Computed values

Calculations on the 2D heterostructure MoxW1−xTe2 (x = 0.5)/tin diselenide with r2SCAN+rVV10 with HSE06 band edges (remark: unreliable, as it has next to no gap; this method failed a lab check: barrier for holes) yield a ΔEv (bottom layer relative to the top layer) of -1.25 eV.